Simulation summary

- Cd3Zn2Se4Te in Imm2, orthorhombic: DFT-r2SCAN cell volume (20 atoms) 545.7 Å³, volume per atom 27.28 Å³
- Zr7TiNi8CAs7 in Pm, monoclinic: DFT-PBEsol unit cell volume (Z = 1) 344.9 Å³
- Hf2CuNi3Al2 in P-4m2, tetragonal: DFT-PBEsol volume of the conventional unit cell (8 atoms) 110.8 Å³
- CaSn in Cmcm, orthorhombic: SevenNet-l3i5 (machine-learned potential) unit-cell volume (8 atoms) 246.4 Å³, volume per atom 30.80 Å³